Simulation summary

r2SCAN+rVV10 run on HfNiTe2 (Cmce) finished: energy above hull = 77 meV/atom, cohesive energy = 4.88 eV/atom, states at Fermi level = 0.17 per eV per atom, unenhanced Sommerfeld coefficient = 1.64 mJ/(mol K²), density = 8.39 g/cm³, formation energy with spin-orbit coupling = -0.729 eV/atom